| Compound | Space group | Functional | Remark | Total spin moment [μB/formula unit] |
|---|---|---|---|---|
| Mn2NdBaO5 | P4/mmm, tetragonal | PBEsol+SOC | other calculations of this phase find no net moment | 10.67 |